Simulation summary

Heusler Co2ZrSn (Fm-3m) by r²SCAN → net moment 0.5 μB/atom; vs experiment: saturation moment per atom = 0.453 μB (Heusler)
Ce3TcI3 (P21/m) by r²SCAN+rVV10 → net moment 0.5 μB/atom
YSb (P-6m2) by r²SCAN → net moment 0.0 μB/atom
YFe5B2 (Immm) by r²SCAN → net moment 1.3 μB/atom
WMnAl2 (P4mm) by r²SCAN → net moment 0.0 μB/atom
AlB2-type MnB2 (P6/mmm) by r²SCAN → net moment 0.0 μB/atom; vs experiment: saturation moment per atom = 0.19 μB (per Mn atom, corrected for Mn3B4 impurity)
La7Rh2Te2 (Cm) by r²SCAN → net moment 0.0 μB/atom
Hf5Bi4 (I4/m) by r²SCAN+rVV10 → net moment 0.2 μB/atom
Cu6Al5 (Cmmm) by r²SCAN → net moment 0.0 μB/atom
Fe9Al15O32 (C2) by r²SCAN+U → net moment 0.0 μB/atom
Mn2Pt5Zn(100) surface (Pbam), 5.4 Å thick layer by PBEsol → net moment 1.1 μB/atom
Ca3CeMn4O12 (Pm) by r²SCAN+U → net moment 0.7 μB/atom
KMnClF2 (P4/mmm) by r²SCAN+U → net moment 0.0 μB/atom
Sc6Mg2B8F (P3m1) by r²SCAN → net moment 0.0 μB/atom
Nb2WSe4S2 (R3m) by r²SCAN+rVV10 → net moment 0.0 μB/atom
OsBeSi (Pnma) by r²SCAN → net moment 0.0 μB/atom